[r2SCAN meta-GGA] CZSiS (Pmn2_1, No. 31), at T = 600 K: median free path (heat carriers) = 86 nm, median speed (heat carriers) = 2.7 km/s, median lifetime (heat carriers) = 25 ps
[r2SCAN+rVV10] Sn3GeS4 (Pm), at 300 K: median free path (heat carriers) = 15 nm, median speed (heat carriers) = 1.6 km/s, median lifetime (heat carriers) = 8.5 ps
[r2SCAN+rVV10] Ba3TaAs3O (Pnma, No. 62), at T = 300 K: median free path (heat carriers) = 23 nm, median speed (heat carriers) = 1.7 km/s, median lifetime (heat carriers) = 12 ps
[r2SCAN+rVV10] Mg4Te3S (Pmn21), at 300 K: median free path (heat carriers) = 130 nm, median speed (heat carriers) = 1.8 km/s, median lifetime (heat carriers) = 63 ps
[r2SCAN+rVV10] NaBa3TaS6 (R-3c, No. 167), at T = 300 K: median free path (heat carriers) = 35 nm, median speed (heat carriers) = 2.2 km/s, median lifetime (heat carriers) = 15 ps
[r2SCAN meta-GGA] cobaltous iodate (P2_1, No. 4), at T = 600 K: median free path (heat carriers) = 9.0 nm, median speed (heat carriers) = 2.2 km/s, median lifetime (heat carriers) = 4.0 ps
[r2SCAN meta-GGA] Ba2AlRuO6 (Fm-3m, No. 225), at T = 600 K: median free path (heat carriers) = 20 nm, median speed (heat carriers) = 3.6 km/s, median lifetime (heat carriers) = 4.2 ps
[r2SCAN meta-GGA] zinc fluosilicate (R-3, No. 148), at T = 300 K: median free path (heat carriers) = 22 nm, median speed (heat carriers) = 3.3 km/s, median lifetime (heat carriers) = 6.2 ps
[r2SCAN meta-GGA] Sr2TbCu2GaO7 (Ima2, No. 46), at T = 300 K: median free path (heat carriers) = 14 nm, median speed (heat carriers) = 2.6 km/s, median lifetime (heat carriers) = 5.4 ps
[r2SCAN meta-GGA] CsVN2 (Fd-3m, No. 227), at T = 300 K: median free path (heat carriers) = 5.6 nm, median speed (heat carriers) = 5.0 km/s, median lifetime (heat carriers) = 0.93 ps
[r2SCAN meta-GGA] SrCa3Si2 (Pmc2_1, No. 26), at T = 600 K: median free path (heat carriers) = 8.4 nm, median speed (heat carriers) = 2.6 km/s, median lifetime (heat carriers) = 2.9 ps
[r2SCAN meta-GGA] perovskite SmRhO3, at T = 300 K: median free path (heat carriers) = 33 nm, median speed (heat carriers) = 2.7 km/s, median lifetime (heat carriers) = 10 ps
[r2SCAN meta-GGA] Sr2CoN2 (I4/mmm, No. 139), at T = 300 K: median free path (heat carriers) = 23 nm, median speed (heat carriers) = 2.5 km/s, median lifetime (heat carriers) = 9.5 ps
[r2SCAN meta-GGA] Ge3O4 (Pbam, No. 55), at T = 600 K: median free path (heat carriers) = 15 nm, median speed (heat carriers) = 2.9 km/s, median lifetime (heat carriers) = 5.2 ps
[r2SCAN+U] MgNiGe2O6 (C2/c, No. 15), at T = 300 K: median free path (heat carriers) = 55 nm, median speed (heat carriers) = 3.2 km/s, median lifetime (heat carriers) = 15 ps
[r2SCAN meta-GGA] PbSb2O6 (P-31m), at 600 K: median free path (heat carriers) = 4.3 nm, median speed (heat carriers) = 2.2 km/s, median lifetime (heat carriers) = 1.6 ps
[r2SCAN meta-GGA] Pd(SeO3)2 (P2_1/c, No. 14), at T = 600 K: median free path (heat carriers) = 36 nm, median speed (heat carriers) = 2.7 km/s, median lifetime (heat carriers) = 12 ps
[r2SCAN meta-GGA] Ca6GeO8 (Fm-3m), at 300 K: median free path (heat carriers) = 50 nm, median speed (heat carriers) = 4.3 km/s, median lifetime (heat carriers) = 11 ps
[r2SCAN+U] rhombohedral lanthanum cobalt manganese oxide, at T = 300 K: median free path (heat carriers) = 2.9 nm, median speed (heat carriers) = 2.4 km/s, median lifetime (heat carriers) = 1.6 ps
[r2SCAN meta-GGA] LaPS (Pnma, No. 62), at T = 600 K: median free path (heat carriers) = 17 nm, median speed (heat carriers) = 2.6 km/s, median lifetime (heat carriers) = 6.4 ps
[r2SCAN meta-GGA] lithium strontium orthosilicate (P3_121, No. 152), at T = 300 K: median free path (heat carriers) = 30 nm, median speed (heat carriers) = 3.9 km/s, median lifetime (heat carriers) = 7.5 ps
[r2SCAN+rVV10] Rb2PbThSe4 (P2/m), at 300 K: median free path (heat carriers) = 17 nm, median speed (heat carriers) = 1.5 km/s, median lifetime (heat carriers) = 9.9 ps
[r2SCAN+rVV10] AgGaTeSe (Cc, No. 9), at T = 300 K: median free path (heat carriers) = 14 nm, median speed (heat carriers) = 1.5 km/s, median lifetime (heat carriers) = 8.0 ps
[r2SCAN meta-GGA] Ba2SrY2Cu2PtO10 (C2/m, No. 12), at T = 600 K: median free path (heat carriers) = 8.8 nm, median speed (heat carriers) = 2.4 km/s, median lifetime (heat carriers) = 3.8 ps